Calculations on ZnIn2O4 [Pnma] (at 600 K) with r²SCAN yield a median group velocity vg of the heat carriers in the most thermally resistive direction of 1.7 km s⁻¹ and a median relaxation time of heat-carrying phonons along the lowest-κ direction of 6.1 ps. With r²SCAN, we obtain for Rh2(SeO3)3 [P63/m, No. 176] (T/K = 300) a median group velocity vg of the heat carriers in the most thermally resistive direction of 1.5 km s⁻¹ and a median relaxation time of heat-carrying phonons along the lowest-κ direction of 42 ps. Calculations on the scandium germanide ScGe2 [Cmcm, No. 63] (T/K = 300) with r²SCAN yield a median group velocity vg of the heat carriers in the most thermally resistive direction of 2.5 km s⁻¹ and a median relaxation time of heat-carrying phonons along the lowest-κ direction of 22 ps. With r2SCAN+rVV10, we obtain for TlV3O6(SeO3)2 [P63, No. 173] (T/K = 600) a median group velocity vg of the heat carriers in the most thermally resistive direction of 1.0 km s⁻¹ and a median relaxation time of heat-carrying phonons along the lowest-κ direction of 1.2 ps.